Computed values

Crystal, Space group, System, Theory, Remark, Result
hafnium silicate (HfSiO4), I41/amd, -, r2SCAN shifted to the HSE06 gap, -, refractive index at 589 nm (across c) 1.86; refractive index at 589 nm (along c) 1.92
In0.38Zn0.3Sn0.23Hf0.09O1.51 glass, -, -, r2SCAN+rVV10, a learned potential made the glass, density 6.783 g/cm³; Young's modulus 108.160 GPa; mean coordination of the cations 5.390; mean bond length 2.094 Å; formation energy -1.923 eV/atom
W(111)/phosphorene monolayer contact, -, -, r2SCAN+rVV10, the sheet didn't stay whole, unrelaxed work of separation 5.92 J/m²; spacing 1.46 Å; work function of the contact 4.22 eV; change of vacuum level on adding the sheet 0.599 eV
UVO5, Pbcm, at 300 K, r2SCAN+U, -, frequency below which heat is carried (50%) 74 cm-1; frequency below which heat is carried (90%) 210 cm-1
CrNb2CN2, Immm, +3% biaxial strain in the (010) plane, LDA (VWN), -, density of states within about 0.4 eV of the Fermi level 0.518 states/eV per atom; largest spin moment on one atom 2.114 μB
MgO8Zn7, C2/m, "Ni dopant on a Zn site (site 1 of 4), 1 in 21", r²SCAN, -, lattice constant a 9.979 Å; lattice constant b 3.011 Å; lattice constant c 10.42 Å; mean distance from the doped site to its 6 nearest neighbours 2.110 Å; change in volume per atom -0.285 %
As4Cs4Li3Ta, I-42m, -, r2SCAN+rVV10, -, shear modulus 15 GPa; Young's modulus 38 GPa
ZrB12(111)/Nb2Se(100), -, -, r2SCAN+rVV10, -, shortest distance across 2.23 Å
Na2LiS3, Cm, -, r²SCAN, -, mean distance from the S site to its first shell of neighbours 2.143 Å
Cl6InNpSn, P-31c, -, HSE06, -, computed band gap 3.46 eV
Ga2La3Zn9, Immm, -, r²SCAN, -, bulk modulus 70 GPa
NbPt2ScSn2, Pmn21, -, r²SCAN, signs depend on the cell's orientation, Pockels coefficient (r51) 0.87 pm/V; Pockels coefficient (r13) 0.83 pm/V; Pockels coefficient (r42) -0.25 pm/V; Pockels coefficient (r23) -0.23 pm/V; Pockels coefficient (r33) 0.22 pm/V
BeTe4Zn3, R3m, -, r2SCAN+rVV10, -, energy above competing phases 22 meV/atom
Cd2O5U, C2/c, -, r²SCAN, -, strongest Raman line 716 cm-1; strongest Raman line percent of area 40; strongest Raman line efficiency 580 ×10⁻⁹ per cm per sr; total Raman efficiency 1500 ×10⁻⁹ per cm per sr; mean electronic permittivity 4.48
HfIr4Sc3, I4/mmm, -, r²SCAN, -, nearest neighbours (Hf–Ir) 2.79 Å; nearest neighbours (Sc–Ir) 2.79 Å
AgCuF12K4Si, P2/m, -, r2SCAN+U+rVV10, -, volume 14.5 Å³ per atom
BeHg3Te4, P-43m, -, PET-OMat-S (machine-learned potential), -, volume 32.8 Å³ per atom
GaLa3O, Pm-3m, (100) face, r²SCAN, -, surface energy 0.85 J/m²
Br2Cl4Rb2Ti, I4/mmm, +2.4% biaxial strain in the (001) plane, GGA-PBEsol, -, lowest optical phonon at the zone centre (negative if imaginary) 17.93 cm⁻¹
F10Sr3Zr, Cmcm, -, r²SCAN, -, mean Bader basin volume (Sr) 16.3 Å³; mean Bader basin volume (Zr) 9.2 Å³; mean Bader basin volume (F) 13.5 Å³
HfPd8, I4/mmm, -, r²SCAN, -, mean Bader charge (Hf) 1.90 e; mean Bader charge (Pd) -0.24 e
Ba3Y2WO9, P-3m1, holes, HSE06+SOC, -, Seebeck coefficient at 900 K (doping 1e+18 per cm³) 832 μV/K; Seebeck coefficient at 900 K (doping 1e+19 per cm³) 633 μV/K; Seebeck coefficient at 900 K (doping 1e+20 per cm³) 436 μV/K; Seebeck coefficient at 900 K (doping 1e+21 per cm³) 245 μV/K
perovskite CaZrS3, Pnma, electrons, r2SCAN+SOC, -, Seebeck coefficient at 300 K (doping 1e+18 per cm³) -581 μV/K; Seebeck coefficient at 300 K (doping 1e+19 per cm³) -388 μV/K; Seebeck coefficient at 300 K (doping 1e+20 per cm³) -215 μV/K; Seebeck coefficient at 300 K (doping 1e+21 per cm³) -62 μV/K
Ir2La6SeTe3, C2/m, "(100) face, outermost layer La, subsurface TeSe", r2SCAN+rVV10, -, work function 2.54 eV